SnCN2 [P63/mmc] was studied in WC, where its cell volume equals 131.5 Å³ and its number of formula units Z equals 2. Na4OI2 [I4/mmm] was studied in r2SCAN+rVV10, where its volume of the conventional unit cell equals 335.3 Å³, its number of atoms in the cell equals 14 and its volume per atom equals 23.95 Å³. URuSn [P-62m] was studied in PET-OMat-S (machine-learned potential), where its unit cell volume equals 186.6 Å³ and its number of atoms in the cell equals 9. orthorhombic Hf2O7Sr3 [Ccce] was studied in r2SCAN+rVV10, where its cell volume V (Z = 4) equals 692.2 Å³.